Reported measurements

compound	Sommerfeld coefficient (measured) [mJ/(mol K²)]
CoSc (Pm-3m, CsCl type)	2.96